wurtzite ZnO (P63mc): theory against experiment

Density
- calculated, r2SCAN+rVV10: 5.77 g/cm³
- calculated, B3LYP: 5.51 g/cm³
- calculated, r2SCANh: 5.75 g/cm³
- calculated, DFT-PBE: 5.445 g/cm³
- calculated, rev-vdW-DF2: 5.567 g/cm³
- calculated, HSEsol: 5.84 g/cm³
- calculated, PBE+D3(BJ): 5.599 g/cm³
- calculated, PBE0: 5.67 g/cm³
- calculated, hybrid DFT (HSE06): 5.66 g/cm³
- calculated, r2SCAN+U: 5.72 g/cm³
- calculated, DFT (LDA): 5.907 g/cm³
- calculated, DFT-PBEsol: 5.727 g/cm³
- calculated, DFT (r2SCAN): 5.72 g/cm³
- experiment: 5.7 g/cm³ (wurtzite, 300 K)
- experiment: 5.675 g/cm³ (zincite, at STP)
- experiment: 5606 kg/m³, or 5.606 g/cm³ (hexagonal, 293 K)
- experiment: 5.6 g/cm³ (pigment)

Lattice thermal conductivity at 300 K
- calculated, Boltzmann equation in r2SCAN: 48.6 W/(m K)
- calculated, PET-OMAD-S (machine-learned potential): 43.39 W/(m K)
- calculated, PET-OMat-S+D3(BJ) (machine-learned potential): 47.09 W/(m K)
- calculated, Boltzmann equation in PBEsol: 45.88 W/(m K)
- calculated, PET-MAD-S 1.6+D3(BJ) (machine-learned potential): 52.9 W/(m K)
- calculated, PET-OMAD-S+D3(BJ) (machine-learned potential): 41.76 W/(m K)
- calculated, DFT (r2SCAN): 49.17 W/(m K)
- calculated, PET-OMat-S (machine-learned potential): 47.51 W/(m K)
- calculated, DFT-PBEsol: 47.2 W/(m K)
- calculated, Boltzmann equation in PET-MAD, on a structure that the potential relaxed and DFT didn't, by the Boltzmann equation in a learned potential: 54.13 W/(m K)
- calculated, PET-MAD-S 1.6 (machine-learned potential): 53.07 W/(m K)
- calculated, Boltzmann equation in the hybrid HSE06: 56.7 W/(m K)
- calculated, Boltzmann equation in the hybrid HSE06, by the Boltzmann equation in HSE06: 56.7 W/(m K)
- experiment: 0.54 W/(cm K), or 54 W/(m K) (thermal conductivity, wurtzite, approximate value)
- experiment: 0.6 W/(cm K), or 60 W/(m K) (thermal conductivity)

Entropy at 300 K
- calculated, PET-OMAD-S (machine-learned potential): 45.86 J/(K mol ZnO)
- calculated, DFT-PBEsol: 45.24 J/(K mol ZnO)
- experiment: 43.9 J/(mol K) (standard entropy, wurtzite)
- experiment: 10.4 cal/(mol K) (standard entropy, 298 K, heat capacity integration)

Pressure slope of the gap
- calculated, DFT (r2SCAN): 10 meV/GPa
- experiment: 23.5 meV/GPa